Formula, Space group, Theory, Remark, Magnetic moment [μB/formula unit]
CsTi28B32O8N8, R-3m, r2SCAN+rVV10, -, 0.00
intermetallic Mn2Fe2CoNi3, Fmmm, HSEsol, "doubtful: the cells may differ in a second way, such as a distortion that only some of them made, so their differences needn't come from the stated change; another spin order may be lower", 1.97
CrFeCo2B2, Fmm2, DFT-PBE, -, 3.98
magnesium molybdenum arsenide (MgMoAs2), P6_3/mmc, DFT-r2SCAN, -, 0.00
epsilon-tetramanganese nitride, -, DFT-PBEsol, doubtful, 1.53
intermetallic Fe2Co3Pt4, C2/m, DFT-r2SCAN, -, 13.81
Bi4O5Se, P-1, r2SCAN+rVV10, -, 0.00
rubidium aluminum sulfide (RbAlS8), I-4, r2SCAN+rVV10, -, 0.00